Calculated properties

GAM run on Fe2Co3Pd in P4mm finished: conventional cell volume (6 atoms) = 75.06 Å³
r²SCAN run on orthorhombic perovskite SrRhO3 finished: conventional cell volume = 242.8 Å³, number of formula units Z = 4
r²SCAN+U run on Cu3Fe4(PO4)6 in No. 2 finished: conventional cell volume (Z = 1) = 406.6 Å³
HISS run on Hf5Mo4 in P-3m1 finished: conventional cell volume = 170.7 Å³, number of formula units Z = 1, volume per atom = 18.96 Å³
SCAN+rVV10 run on Sb3As5Te6 in No. 6 (remark: doubtful: it relaxed to a cell whose proportions differ from the given one's by over 8%) finished: conventional cell volume = 381.7 Å³, number of formula units Z = 1
r²SCAN run on Ba3SnSe3S in No. 160 finished: conventional cell volume (hexagonal axes) = 832.6 Å³, number of formula units Z = 3, volume per atom = 34.69 Å³
SevenNet-0 (machine-learned potential) run on MnV2S4 in No. 2 (remark: not the ground state) finished: conventional cell volume (7 atoms) = 107.3 Å³
r²SCAN+rVV10 run on La2Os2S in No. 194 finished: conventional cell volume = 247.1 Å³, number of atoms in the cell = 10, volume per atom = 24.71 Å³
r²SCAN run on VAl3B4 in No. 166 finished: conventional cell volume (hexagonal axes, Z = 3) = 244.8 Å³, volume per atom = 10.20 Å³
r²SCAN+rVV10 run on Sb3As in No. 146 finished: conventional cell volume (hexagonal axes) = 365.0 Å³, number of atoms in the cell = 12, volume per atom = 30.42 Å³
PET-OMAD-S (machine-learned potential) run on AlSnO3 in No. 162 finished: conventional cell volume = 138.7 Å³, number of atoms in the cell = 10
GGA-PBEsol run on ScYSi2O7 in No. 5 finished: conventional cell volume (Z = 2) = 266.8 Å³, volume per atom = 12.13 Å³
GGA-PBEsol run on AgCd2GaSeS3 in No. 8 finished: conventional cell volume = 377.4 Å³, number of atoms in the cell = 16, volume per atom = 23.59 Å³
GGA-PBEsol run on argyrodite Li6PSe5Cl finished: conventional cell volume (52 atoms) = 1220 Å³, volume per atom = 23.45 Å³
r²SCAN run on Lu2O2Te in No. 164 finished: conventional cell volume (Z = 1) = 89.15 Å³
r²SCAN+rVV10 run on elemental nitrogen in No. 205 finished: conventional cell volume (8 atoms) = 157.1 Å³